Computed values

BaCu4As2 (R-3m) was studied in rev-vdW-DF2, where its volume of the conventional unit cell (hexagonal axes, 21 atoms) equals 376.9 Å³.

Ti2VSn (P4/mmm) was studied in DFT-r2SCAN, where its volume of the conventional unit cell equals 69.12 Å³, its number of atoms in the cell equals 4 and its volume per atom equals 17.28 Å³.

Pt (Fm-3m) was studied in vdW-DF3-opt1, where its volume of the conventional unit cell equals 60.83 Å³, its number of atoms in the cell equals 4 and its volume per atom equals 15.21 Å³.

LuSbCl6 (C2) was studied in PBEsol+D3(BJ), where its volume of the conventional unit cell equals 414.2 Å³ and its number of atoms in the cell equals 16.

Within SOGGA, TiRhCu4 (F-43m) is found to have a volume of the conventional unit cell of 293.9 Å³ and a number of formula units Z of 4.

IO3 (C2/m) was studied in r2SCAN+D3, where its volume of the conventional unit cell equals 447.0 Å³ and its number of formula units Z equals 8.

MgSc2S4 (Fd-3m) was studied in DFT-r2SCAN, where its volume of the conventional unit cell (Z = 8) equals 1212 Å³.

Within HISS+SOC, Ba2LuPO6 (Fm-3m) is found to have a volume of the conventional unit cell of 495.8 Å³, a number of atoms in the cell of 40 and a volume per atom of 12.40 Å³.